DFT results

Calculations on HfPd5In2 (space group I4/mmm) with r2SCAN yield a shortest Pd–In distance of 2.79 Å, a shortest Hf–Pd distance of 2.81 Å and a nearest-neighbour Pd–Pd distance of 2.81 Å.

Calculations on La3Ni7Al2 (space group R-3m) with r2SCAN yield a shortest Ni–Al distance of 2.42 Å, a nearest-neighbour Ni–Ni distance of 2.51 Å, a shortest La–Ni distance of 3.03 Å and a shortest La–Al distance of 3.04 Å.